First-principles data

Formula, Symmetry, Theory, Calculated minimum direct band gap [eV]
Y3RhO6, R-3, r²SCAN, 2.29